Computed values

AuAs₂ (C2/c), partner: MgO(001), face: (1 0 0) by r2SCAN+rVV10 -> work of adhesion to the MgO(001) surface from r2SCAN with the rVV10 van der Waals correction 0.48 J m-2, wetting ratio Wad/2γ with MgO(001) (r²SCAN+rVV10) 0.41, interface energy γ_int on MgO(001) from r²SCAN+rVV10 1.37 J m-2